Calculated properties

With PET-OMat-S (machine-learned potential), we obtain for Au2BaSb2 in P2_1/m a cell volume V of 274.2 Å³ and a number of atoms in the cell of 10.
Calculations on ThCaI4Br2 in C2 with r²SCAN+D3(BJ) yield a volume of the unit cell (Z = 2) of 670.8 Å³.
With PET-OMat-S (machine-learned potential), we obtain for Ga3ScC in Pm-3m a volume of the conventional unit cell (Z = 1) of 84.06 Å³.
With r2SCAN meta-GGA, we obtain for Hf4Ni3P8 in P-4m2 a unit cell volume (Z = 1) of 221.5 Å³ and a volume per atom of 14.77 Å³.